## SnS (space group P-6m2, #187)
DFT-r2SCAN results
cell volume (2 atoms): 48.92 Å³